DFT results

According to hybrid DFT (HSE06), Ag1 K2 O4 Sb1 in I-4, no. 82 (ε$_{biax}$ = -1% in the (001) plane) has a calculated E$_g$ of 2.5 eV.
According to r2SCAN+U, Cr2 Fr1 Ga1 O8 in P-3, no. 147 has a calculated E$_g$ of 2.8 eV.
At the hybrid DFT (HSE06) level, B2 O6 Rb2 Th1 in R-3m, no. 166 shows a calculated E$_g$ of 5.7 eV.
According to LAK, fluorite-type BaBr$_2$ in Fm-3m, no. 225 has a calculated E$_g$ of 5.1 eV.